DFT results

When Al$_{2}$PtCo$_{2}$Ti (Amm2) (on the lattice of TiCo2NiAl2) is calculated with DFT-PBEsol, the net magnetic moment μ is 0.05 Bohr magnetons per atom.
When Sr$_{3}$SbN (P6$_{3}$/mmc) (at 600 K) is calculated with r2SCAN+rVV10, the median mean free path of heat-carrying phonons is 4.9 nm, the median group velocity of heat-carrying phonons is 2.5 km s⁻¹ and the median phonon lifetime (heat-carrying modes) is 1.9 ps.
We ran hybrid DFT (HSE06) on Zn3TeS2 (Cc) and found that its heat of formation is -0.81 eV atom⁻¹.
When HgPb$_{4}$Se$_{5}$ (I4/mmm) is calculated with PET-MAD-S 1.6 (machine-learned potential), the heat of formation is -0.56 eV atom⁻¹.
We ran hybrid DFT (HSE06) on Li$_{2}$NaRbSe$_{2}$ (P4mm) and found that its computed band gap is 2.86 eV.
We ran DFT (r2SCAN) on Ag$_{2}$LaCa (P4/mmm) and found that its ε″ (interband, 0.5 eV) is 59, its ε″ (interband, 0.75 eV) is 29, its ε″ (interband, 1 eV) is 18, its ε″ (interband, 1.25 eV) is 15, its ε″ (interband, 1.5 eV) is 8.6 and its ε″ (interband, 2 eV) is 9.6.
When In4AlP4As (R3m) (+2% biaxial strain in the (11-20) plane) is calculated with PET-OMAD-S+D3(BJ) (machine-learned potential), the atomic volume is 24.8 A^3/atom.
When C13H10BF2N3 (Cc) is calculated with r2SCAN+rVV10, the average electron effective mass is 3.70 m0.
We ran vdW-DF-C09 on Au$_{4}$Ru$_{4}$Mo$_{3}$Ta (Imm2) (remark: doubtful: it includes the strain energy of another functional's geometry) and found that its heat of formation is 0.15 eV atom⁻¹.
When the (100) facet of Be$_{2}$ZnS$_{3}$ (Fdd2) (terminated by S over ZnBe$_{2}$S, from the bulk band edges) is calculated with hybrid DFT (HSE06), the valence band maximum below the vacuum level is 6.92 eV.
We ran DFT (r2SCAN) on WScN$_{3}$ (R3c) and found that its hole effective mass in the ab plane is 1.9 m0 and its effective mass of holes in the c direction is 1.7 m0.
When tetragonal AgGaS$_{2}$(110)/cubic Si(110) is calculated with hybrid DFT (HSE06) (remark: this method missed its lab check), the VBO (film relative to the substrate) is -1.20 eV and the CBO (film relative to the substrate) is -0.05 eV.
When In3GaAs4 (P-4m2) is calculated with LC-ωPBE, the atomic volume is 25.5 A^3/atom.
We ran hybrid DFT (HSE06) on N on O's site next to a vacancy of O in beta-Ga2O3 (C2/m) and found that its net magnetic moment of the defect with charge +3 is 0 μ_B, its net magnetic moment of the defect with charge +2 is 1 μ_B, its net magnetic moment of the defect with charge +1 is 0 μ_B and its net magnetic moment of the defect with charge -1 is 0 μ_B.
When half-Heusler SnNiTh is calculated with strained cells' stresses (r2SCAN), the longitudinal elastic modulus (AMSET input) is 176 GPa.
We ran DFT (r2SCAN) on Ta$_{2}$Zr$_{3}$Ge$_{3}$ (P6$_{3}$/mcm) and found that its resistivity–mean free path product along the worst axis is 32.6 ×10⁻¹⁶ Ω m².
We ran hybrid DFT (HSE06) on the (10$\bar{1}$1) facet of RhBO$_{3}$ (R$\bar{3}$c) (terminated by half a plane of BO over O, from the bulk band edges) and found that its surface electron affinity (EA) is 4.04 eV.
When Zn$_{2}$Zr$_{2}$Hf (P4/mbm) is calculated with DFT (r2SCAN), the resistivity–mean free path product along the worst axis is 20.4 ×10⁻¹⁶ Ω m² and the degree of spin polarization of the current is 37 %.
When AlRhCrTi (F$\bar{4}$3m) is calculated with DFT (r2SCAN), the unscreened free-carrier plasma energy ħω_p is 1.28 eV, the minimum unscreened ħω_p over polarizations is 1.16 eV, the lowest plasmon energy is 17.18 eV, the solar-weighted absorptance of an optically thick sample is 47 %, the visible light transmission (VLT) through a 10 nm film is 17 % and the interband ε$_{2}$ averaged over 800–2500 nm is 22.
We ran r2SCAN+rVV10 on ScAc$_{2}$K$_{3}$S$_{6}$ (C2/m) and found that its m*$_{h}$,a is 1.9 m0, its m$_{h}$* along b is 1.9 m0 and its out-of-plane hole effective mass (⊥ ab) is 5.1 m0.
When SrAg10In2 (Fmmm) is calculated with DFT (r2SCAN), the R(450 nm) is 76 %, the R(550 nm) is 81 %, the R(633 nm) is 82 % and the R(650 nm) is 82 %.
We ran r2SCAN with HSE06 band edges on interstitial Si in tetragonal SiS2 (I-42d) and found that its no. of unpaired e⁻ (charge +4) is 0.00, its no. of unpaired e⁻ (charge +3) is 1, its no. of unpaired e⁻ (charge +2) is 0.00, its no. of unpaired e⁻ (charge 0) is 0.00, its no. of unpaired e⁻ (charge -1) is 1 and its no. of unpaired e⁻ (charge -2) is 0.00.
When CuGdBaSe$_{3}$ (Cmcm) (at 600 K) is calculated with r2SCAN+rVV10, the size of cubic forces relative to harmonic forces in per cent for classical thermal motion is 29, the percentage contribution of four-phonon processes to the scattering of heat-carrying phonons is 18 and the coherences' conductivity κ$_{C}$ as a percentage of total lattice thermal conductivity is 15.
We ran HSE06+D3 on rock-salt CaSe (Fm-3m) and found that its atomic volume is 24.8 A^3/atom.